D8₈ Mn₅Si₃
functional: r2SCAN+DMFT at 600 K with a fixed double counting
relative change in ρ at one-tenth of the assumed scattering rate: 9 %
paramagnetic-state electron thermal conductivity at 600 K from dynamical mean-field theory: 8.7 W/mK

Fe5Co6Al [Immm]
functional: r2SCAN+DMFT at 600 K with a fixed double counting
relative change in ρ at one-tenth of the assumed scattering rate: 5 %
paramagnetic PF (DMFT, 600 K): 0.5 μW/(cm K²)
paramagnetic-state electron thermal conductivity at 600 K from dynamical mean-field theory: 12.6 W/mK